First-principles data

| compound | space group | theory | cell volume V [Å³] | number of formula units Z |
|---|---|---|---|---|
| trigonal Ge2Sn | P-3m1 | PET-OMat-S (machine-learned potential) | 168.8 | 2 |